Simulation summary

Formula & Space group & Case & Method & Remark & Result \\
\hline
Rh$_{3}$Ca$_{2}$ & Cmce, No. 64 & - & r²SCAN & - & average volume per atom 20 A^3/atom \\
Rb$_{2}$Se$_{3}$ & Cmc2$_{1}$, No. 36 & - & r2SCAN with spin–orbit coupling & The undoped crystal's own electrons and holes change the coefficient by 10 μV/K or more up to 10¹⁹ per cm³ at 900 K, and the second set's often at heavier doping and lower temperature too. Those values, of which some even have their sign reversed, hang on the gap, and on giving electrons and holes the same relaxation time. r2SCAN usually makes a gap too narrow. HSE06 gives these bands a gap of 1.55 eV & S$_{a}$ (undoped, 600 K) -771 μV K⁻¹; S$_{a}$ (undoped, 900 K) -562 μV K⁻¹; undoped b-axis Seebeck coefficient at 600 K -283 μV K⁻¹; undoped b-axis Seebeck coefficient at 900 K -204 μV K⁻¹; Seebeck coefficient S$_{c}$ of the undoped material at 600 K -561 μV K⁻¹; Seebeck coefficient S$_{c}$ of the undoped material at 900 K -450 μV K⁻¹ \\
Cu$_{4}$ZrSc$_{2}$Ge$_{4}$ & Immm, No. 71 & - & r²SCAN & - & real part of the dielectric constant at a wavelength of 633 nm 10; imaginary relative permittivity (2nk) at 633 nm 21 \\
CuAl & P-6m2 & - & r²SCAN & - & copper electric field gradient (V$_{zz}$) 0.61 ×10²¹ V/m²; asymmetry parameter of the electric field gradient at Cu 0.00; Cu quadrupolar coupling magnitude 3.23 MHz; Cu NQR frequency ν$_{NQR}$ (highest line) 1.62 MHz; aluminum electric field gradient (V$_{zz}$) -1.15 ×10²¹ V/m²; asymmetry parameter of the electric field gradient at Al 0.00 \\
Sr5LaIn6 & Cmmm & - & r²SCAN & - & bare Drude plasma energy 4.21 eV; lowest principal unscreened plasma frequency 4.05 eV; first (lowest) plasmon energy 10.11 eV; −Re(ε)/Im(ε) at a wavelength of 633 nm 0.45; α$_{s}$ (opaque sample) 36 %; visible light transmittance of a 10 nm film 29 % \\
Pt$_{2}$Sr & Fd$\bar{3}$m, No. 227 & - & r²SCAN & - & Im ε$_{inter}$ at ħω = 0.5 eV 52; Im ε$_{inter}$ at ħω = 0.75 eV 27; Im ε$_{inter}$ at ħω = 1 eV 21; Im ε$_{inter}$ at ħω = 1.25 eV 22; Im ε$_{inter}$ at ħω = 1.5 eV 30; Im ε$_{inter}$ at ħω = 2 eV 18 \\
HfIn$_{2}$Se$_{3}$ & P2$_{1}$/m, No. 11 & 2D sheet, 2-layer-thick film & r2SCAN+rVV10 & - & E$_{vac}$ − E$_{VBM}$ 4.2 eV \\
Sr$_{2}$P$_{2}$TeO$_{9}$ & P$\bar{1}$, No. 2 & - & r²SCAN & - & tellurium electric field gradient (V$_{zz}$) -51.3 ×10²¹ V/m²; asymmetry parameter of the electric field gradient at Te 0.11 \\
CoWBO6 & P321 & - & r2SCAN+U & - & calculated minimum vertical gap between the valence and conduction bands 1.64 eV \\
In & R-3m & - & r²SCAN & - & C$_{abs}$/V of a small sphere in water (400–700 nm) 3.1 μm²/μm³; C$_{abs}$/V of a small sphere in water (700–1350 nm) 0.79 μm²/μm³ \\
β-MoTe$_{2}$(001)/cubic PrN(100) junction & - & - & r2SCAN+rVV10 & this method failed a lab check: work of separation & work of separation W$_{sep}$ 0.57 J/m² \\
AlCo$_{2}$La$_{2}$ & C2/c, No. 15 & - & r²SCAN & - & largest local spin moment inside an integration sphere 1.08 μB; energy difference E$_{non}$-AM − E$_{AM}$ between the most stable non-altermagnetic and altermagnetic orders -11 meV per magnetic atom \\
MoZrP & P$\bar{6}$2m, No. 189 & - & r²SCAN & - & elastic compliance sum S$_{11}$ + S$_{12}$ at 0 K 2.49 1/TPa; S$_{13}$ at 0 K -0.91 1/TPa; S$_{33}$ at 0 K 3.59 1/TPa \\
Rh2SiSb & P21/m & - & r²SCAN & metallic, and in good metals electrons carry most of the heat & B/G 2.16; longitudinal sound velocity 5.51 km/s; shear wave velocity 2.94 km/s; Debye-averaged speed of sound 3.29 km/s; Θ$_{D}$ 386 K; minimum lattice thermal conductivity 0.98 W m⁻¹ K⁻¹ \\
CsLiGeF6 & P312 & - & PBEsol+D3(BJ) & - & average volume per atom 16 A^3/atom \\
CoLa$_{2}$N$_{3}$ & Immm, No. 71 & - & r2SCAN with spin–orbit coupling & - & spin-only magnetisation 0.28 T \\